## LiSr$_{3}$Be$_{3}$(BO$_{3}$)$_{3}$F$_{4}$ (R3m)
r²SCAN results
average Li Bader charge: 0.92 e
average Sr Bader charge: 1.70 e
average Be Bader charge: 1.76 e
average B Bader charge: 2.41 e
average O Bader charge: -1.66 e
average F Bader charge: -0.89 e

## La$_{3}$Ti$_{2}$O$_{7}$ (Fmmm)
r2SCAN+U results
average La Bader charge: 1.97 e
average Ti Bader charge: 1.99 e
average O Bader charge: -1.41 e

## Ca$_{2}$Cu$_{5}$Ga$_{4}$ (Fmmm)
r²SCAN results
average Ca Bader charge: 1.40 e
average Cu Bader charge: -0.40 e
average Ga Bader charge: -0.20 e

## Ba3SrAm2Ir2O12 (P-4)
r²SCAN results
average Ba Bader charge: 1.57 e
average Sr Bader charge: 1.64 e
average Am Bader charge: 2.17 e
average Ir Bader charge: 1.86 e
average O Bader charge: -1.20 e

## Mg$_{14}$ZnGa (Amm2)
r²SCAN results
average Zn Bader charge: -2.87 e
average Ga Bader charge: -2.74 e

## KCe$_{2}$Se$_{3}$ (P6$_{3}$/mmc)
r2SCAN+rVV10 results
average K Bader charge: 0.80 e
average Ce Bader charge: 1.66 e
average Se Bader charge: -1.37 e

## NaCd$_{2}$MoF$_{8}$ (Cmmm)
r2SCAN+U results
average Na Bader charge: 0.91 e
average Cd Bader charge: 1.53 e
average Mo Bader charge: 2.18 e
average F Bader charge: -0.77 e

## Ni$_{2}$RuGa$_{3}$ (P4/mmm)
r²SCAN results
average Ni Bader charge: -0.31 e
average Ru Bader charge: -0.66 e
average Ga Bader charge: 0.43 e

## BaGeN$_{2}$ (I$\bar{4}$2d)
r²SCAN results
average Ba Bader charge: 1.43 e
average Ge Bader charge: 1.98 e
average N Bader charge: -1.70 e

## C10H12AgN3O6 (P-1, triclinic)
r2SCAN+rVV10 results
average Ag Bader charge: 0.61 e
average C Bader charge: 0.33 e
average O Bader charge: -0.91 e
average N Bader charge: -0.58 e
average H Bader charge: 0.28 e

## C$_{20}$H$_{20}$N$_{4}$ (P$\bar{1}$)
r2SCAN+rVV10 results
average C Bader charge: 0.19 e
average H Bader charge: 0.04 e
average N Bader charge: -1.18 e

## Ba$_{2}$Au (P$\bar{3}$m1)
r2SCAN+rVV10 results
average Ba Bader charge: 0.82 e
average Au Bader charge: -1.64 e

## Ba$_{2}$Bi$_{3}$ (Immm)
r2SCAN+rVV10 results
average Ba Bader charge: 1.25 e
average Bi Bader charge: -0.83 e

## Sc$_{12}$Ni$_{6}$P (Im$\bar{3}$)
r²SCAN results
average Sc Bader charge: 1.25 e
average Ni Bader charge: -1.97 e
average P Bader charge: -2.17 e

## 9R Li (R-3m)
r²SCAN results
average Li Bader charge: 0.83 e

## TiTaNb$_{14}$ (Cmmm)
r²SCAN results
average Ti Bader charge: 0.95 e
average Ta Bader charge: -0.31 e
average Nb Bader charge: -0.05 e

## TmWO4Br (P-1)
r²SCAN results
average Tm Bader charge: 2.26 e
average W Bader charge: 3.01 e
average O Bader charge: -1.14 e
average Br Bader charge: -0.71 e

## ZrNbSe$_{4}$ (P2/m)
r2SCAN+rVV10 results
average Zr Bader charge: 1.93 e
average Nb Bader charge: 1.67 e
average Se Bader charge: -0.90 e

## Y4As2TeSe (P2/m)
r2SCAN+rVV10 results
average Y Bader charge: 1.75 e
average As Bader charge: -2.00 e
average Te Bader charge: -1.46 e
average Se Bader charge: -1.52 e

## FeNi$_{5}$ (Cmmm)
r²SCAN results
average Fe Bader charge: 0.52 e
average Ni Bader charge: -0.10 e

## Mn$_{5}$As$_{4}$ (I4/m)
r²SCAN results
average Mn Bader charge: 0.77 e
average As Bader charge: -0.96 e

## Th3SnN3 (C2/m)
r²SCAN results
average Th Bader charge: 2.26 e
average Sn Bader charge: -1.41 e
average N Bader charge: -1.79 e

## RbRuAsO$_{6}$ (P312)
r²SCAN results
average Rb Bader charge: 0.92 e
average Ru Bader charge: 2.18 e
average As Bader charge: 2.75 e
average O Bader charge: -0.98 e

## CaAg$_{3}$Zn$_{8}$ (P3m1)
r²SCAN results
average Ca Bader charge: 1.32 e
average Ag Bader charge: -0.21 e
average Zn Bader charge: -0.09 e

## CoIn (P6/mmm)
r²SCAN results
average Co Bader charge: -0.20 e
average In Bader charge: 0.20 e

## Sc$_{4}$Rh$_{5}$Al (P4/mmm)
r²SCAN results
average Sc Bader charge: 1.57 e
average Rh Bader charge: -1.61 e
average Al Bader charge: 1.77 e

## Na$_{2}$Mn$_{2}$Se$_{3}$ (C2/c)
r²SCAN results
average Na Bader charge: 0.86 e
average Mn Bader charge: 1.07 e
average Se Bader charge: -1.28 e

## MgV2Ga4 (I4/mmm)
r²SCAN results
average Mg Bader charge: 1.62 e
average V Bader charge: 0.70 e
average Ga Bader charge: -0.76 e

## Ta$_{5}$W$_{4}$Rh (P4/mmm)
r²SCAN results
average Ta Bader charge: 0.82 e
average W Bader charge: -0.71 e
average Rh Bader charge: -1.27 e

## Sr3PoO6 (P21/c)
r²SCAN results
average Sr Bader charge: 1.62 e
average Po Bader charge: 2.98 e
average O Bader charge: -1.31 e

## BaCa2Ag2Sn2 (R-3m)
r²SCAN results
average Ba Bader charge: 1.32 e
average Ca Bader charge: 1.32 e
average Ag Bader charge: -0.67 e
average Sn Bader charge: -1.32 e

## MgRhPdAl (F$\bar{4}$3m)
r²SCAN results
average Mg Bader charge: 1.61 e
average Rh Bader charge: -1.81 e
average Pd Bader charge: -1.54 e
average Al Bader charge: 1.74 e